Computed values

* CaLa2NiO6 (Cmc21): r2SCAN+U net magnetic moment per formula unit 2.0 μB
* tetragonal Zr<sub>3</sub>Ra<sub>4</sub>O<sub>10</sub> (I4/mmm): r2SCAN net magnetic moment 0.00 μB per formula unit
* K2NaOBr (P4/mmm): r2SCAN net moment per formula unit 0.00 μB
* hexagonal InNi<sub>3</sub> (P6<sub>3</sub>/mmc): BLYP (remark: other calculations of this phase find no net moment) total magnetic moment 0.50 μB/formula unit
* Mo3Si (I4/mcm): r2SCAN total spin moment 0.00 μB/formula unit
* rhombohedral Ga<sub>4</sub>ZnAs<sub>4</sub>S (R3m): HSE06 net moment 0.00 μB per formula unit
* monoclinic V<sub>3</sub>AuO<sub>6</sub> (Pm): r2SCAN+U (remark: the magnetic order is undecided) net magnetic moment 1.97 μB/formula unit
* cubic dicobalt nitride (Co<sub>2</sub>N) (Pn-3m): r2SCAN total magnetic moment 0.00 μB per formula unit
* orthorhombic Fe<sub>2</sub>TiB<sub>4</sub> (Immm): r2SCAN (remark: the magnetic order is undecided) total magnetic moment per formula unit 4.44 μB
* tetragonal In<sub>2</sub>Co<sub>5</sub>TiN<sub>2</sub> (I4/mmm): HSE06 (remark: another spin order may be lower) total spin moment 7.0 μB/formula unit
* monoclinic V<sub>3</sub>O<sub>4</sub> (P2): r2SCAN+U total spin moment 1.00 μB per formula unit
* orthorhombic Sr<sub>2</sub>V<sub>3</sub>O<sub>18</sub>Se<sub>5</sub> (Pnma): HSEsol (remark: in its own antiferromagnetic order) net moment per formula unit 0.00 μB
* monoclinic Pd<sub>10</sub>Mn (C2/m): HSE06 net moment per formula unit 8.08 μB
* cubic Co<sub>7</sub>Mn (Fm-3m): MGGAC net magnetic moment 15.30 μB/formula unit
* monoclinic Mo<sub>2</sub>LaO<sub>6</sub> (P2<sub>1</sub>): r2SCAN+U magnetic moment 0.00 μB per formula unit
* monoclinic BaP<sub>2</sub> (P2<sub>1</sub>/c): r2SCAN magnetic moment 0.00 μB per formula unit